First-principles data

DFT-PBEsol gives intermetallic AuAg$_4$In (#10) a volume of the conventional unit cell of 104.5 Å³ and a number of formula units Z of 1.
r2SCAN0 gives In$_3$AlP$_3$Sb (#25) a conventional cell volume (8 atoms) of 207.9 Å³.
DFT-r2SCAN gives UO3 (Cmmm) a unit cell volume of 311.4 Å³ and a number of formula units Z of 4.
DFT-PBE gives intermetallic ReCoBe$_4$ (#216) a conventional cell volume of 220.1 Å³, a number of formula units Z of 4 and a volume per atom of 9.170 Å³.
rev-vdW-DF2 predicts that intermetallic GaVSn$_2$ (#160) has a unit cell volume (hexagonal axes, 12 atoms) of 252.5 Å³.
GFN1-xTB (tight binding) predicts that In2BAl2P5 (I-4m2) has a volume of the unit cell (Z = 2) of 427.9 Å³ and a volume per atom of 21.40 Å³.
DFT-HSE06 gives intermetallic ZnCd$_2$ (#225) a unit cell volume (Z = 4) of 266.2 Å³.
r2SCAN+rVV10 predicts that La2Co2Ge (R-3m) has a unit cell volume (hexagonal axes) of 357.3 Å³ and a number of formula units Z of 3.